First-principles data

| Compound | Symmetry | Method | Result |
|---|---|---|---|
| orthorhombic La3MnC3 | No. 63 | r²SCAN | La 5d partial density of states at the Fermi level per eV per La atom 0.55; La 4f partial density of states at the Fermi level per eV per La atom 0.063; Mn 3d partial density of states at the Fermi level per eV per Mn atom 0.61; C 2p partial density of states at the Fermi level per eV per C atom 0.15 |
| orthorhombic HfZr2Sb3 | No. 63 | r²SCAN | Hf 5d partial density of states at the Fermi level per eV per Hf atom 1.11; Zr 4d partial density of states at the Fermi level per eV per Zr atom 1.00; Sb 5s partial density of states at the Fermi level per eV per Sb atom 0.010; Sb 5p partial density of states at the Fermi level per eV per Sb atom 0.16 |
| orthorhombic ScRu3Al2 | No. 65 | r²SCAN | Sc 3d partial density of states at the Fermi level per eV per Sc atom 0.27; Ru 4d partial density of states at the Fermi level per eV per Ru atom 1.29; Al 3p partial density of states at the Fermi level per eV per Al atom 0.23 |
| orthorhombic YbY2RhPd2Pb3 | No. 38 | r²SCAN | Pb 6p partial density of states at the Fermi level per eV per Pb atom 0.36 |
| monoclinic Ga7Al5 | No. 12 | r²SCAN | Ga 4s partial density of states at the Fermi level per eV per Ga atom 0.12; Ga 4p partial density of states at the Fermi level per eV per Ga atom 0.24; Al 3p partial density of states at the Fermi level per eV per Al atom 0.22 |
| monoclinic Ba2Ni5Ge4 | No. 12 | r²SCAN | Ba 5d partial density of states at the Fermi level per eV per Ba atom 0.46; Ni 3d partial density of states at the Fermi level per eV per Ni atom 0.65; Ge 4s partial density of states at the Fermi level per eV per Ge atom 0.040; Ge 4p partial density of states at the Fermi level per eV per Ge atom 0.46 |
| orthorhombic Bi2ScIrO8 | No. 65 | r²SCAN | Bi 6s partial density of states at the Fermi level per eV per Bi atom 0.25; Bi 6p partial density of states at the Fermi level per eV per Bi atom 0.024; Sc 3d partial density of states at the Fermi level per eV per Sc atom 0.065; Ir 5d partial density of states at the Fermi level per eV per Ir atom 0.63; O 2p partial density of states at the Fermi level per eV per O atom 0.21 |
| orthorhombic HfZr2NiIr2Ga3 | No. 38 | r²SCAN | Hf 5d partial density of states at the Fermi level per eV per Hf atom 0.36; Zr 4d partial density of states at the Fermi level per eV per Zr atom 0.42; Ni 3d partial density of states at the Fermi level per eV per Ni atom 0.27; Ir 5d partial density of states at the Fermi level per eV per Ir atom 0.35; Ga 4s partial density of states at the Fermi level per eV per Ga atom 0.012; Ga 4p partial density of states at the Fermi level per eV per Ga atom 0.29 |